[r2SCAN+U] Bi₂MnCrO₆ (No. 1): unit-cell volume = 123.2 Å³, number of atoms in the cell = 10, volume per atom = 12.32 Å³